Within r2SCAN, Al7AuSr2 in P-4m2 is found to have a ⟨ε2^inter⟩ (800–2500 nm) of 30. Within GW (G0W0@HSE06), SnCdAg2Te4 in I-42m is found to have a calculated min. direct gap of 0.79 eV, a quasi-particle pole strength at the valence band top of 0.75 and a quasiparticle weight at the conduction band minimum of 0.77. AgCu9 in P4/mmm was studied in r2SCAN, where its elastic stiffness constant C11 equals 239 GPa, its elastic stiffness constant C12 equals 87.3 GPa, its elastic stiffness constant C13 equals 139 GPa, its elastic stiffness constant C33 equals 177 GPa, its elastic stiffness constant C44 equals 80.9 GPa and its elastic stiffness constant C66 equals 35.5 GPa. Within HSE06, NiYRbCl6 in P312 is found to have a max. abs. magnetic moment per Ni atom (within atomic spheres) of 1.70 Bohr magnetons.